[r2SCAN] Ce3Nd5N8 (R-3m, #166): average Bader charge of Ce = 1.85 e, average Bader charge of Nd = 1.78 e, average Bader charge of N = -1.80 e
[r2SCAN+rVV10] BiIn2AlS6 (C2/c): average Bader charge of Bi = 1.42 e, average Bader charge of In = 1.40 e, average Bader charge of Al = 2.33 e, average Bader charge of S = -1.09 e
[r2SCAN] CuMnFeTe4 (P4122): average Bader charge of Cu = 0.21 e, average Bader charge of Mn = 0.91 e, average Bader charge of Fe = 0.64 e, average Bader charge of Te = -0.44 e
[r2SCAN] Fe2Ni3Al (Cmmm, #65): average Bader charge of Fe = 0.28 e, average Bader charge of Ni = -0.81 e, average Bader charge of Al = 1.87 e
[r2SCAN] MnZn2H5 (Imm2): average Bader charge of Mn = 0.49 e, average Bader charge of Zn = 0.73 e, average Bader charge of H = -0.39 e
[r2SCAN] BaPd2In4 (Pnma, #62): average Bader charge of Ba = 1.26 e, average Bader charge of Pd = -0.91 e, average Bader charge of In = 0.14 e
[r2SCAN] LaCuZn11 (C2/m): average Bader charge of La = 1.37 e, average Bader charge of Cu = -0.31 e, average Bader charge of Zn = -0.10 e
[r2SCAN] TiPtZn2 (P21/m, #11): average Bader charge of Ti = 1.50 e, average Bader charge of Pt = -1.56 e, average Bader charge of Zn = 0.03 e
[r2SCAN+U] Li2CoCl4 (P2/m, #10): average Bader charge of Li = 0.92 e, average Bader charge of Co = 1.27 e, average Bader charge of Cl = -0.77 e
[r2SCAN] Sc3BC3 (Cmcm): average Bader charge of Sc = 1.76 e, average Bader charge of B = 1.69 e, average Bader charge of C = -2.32 e
[r2SCAN+rVV10] Ba2CeInSe5 (Cmc21, #36): average Bader charge of Ba = 1.46 e, average Bader charge of Ce = 1.78 e, average Bader charge of In = 1.09 e, average Bader charge of Se = -1.16 e
[r2SCAN] KBa4(BO3)3 (Ama2, #40): average Bader charge of K = 0.86 e, average Bader charge of Ba = 1.60 e, average Bader charge of B = 2.38 e, average Bader charge of O = -1.60 e